Calculated properties

When the zirconium titanium nitride Zr2TiN2 (C2/m, #12) is calculated with r2SCAN meta-GGA, the 11 component of the elastic stiffness tensor in Voigt notation is 406 GPa, the 12 component of the elastic stiffness tensor in Voigt notation is 94.9 GPa, the 13 component of the elastic stiffness tensor in Voigt notation is 121 GPa, the 22 component of the elastic stiffness tensor in Voigt notation is 386 GPa, the 23 component of the elastic stiffness tensor in Voigt notation is 122 GPa and the 33 component of the elastic stiffness tensor in Voigt notation is 363 GPa.
When Cs2K2TiO4 (I-42m) is calculated with r²SCAN+rVV10, the effective mass of conduction electrons within the a–b plane is 0.57 mₑ and the electron mass parallel to the c-axis is 0.60 mₑ.